Simulation summary

YbTi$_8$O$_6$(102) [P2/m] | r2SCAN | surface energy: 1.4 J/m2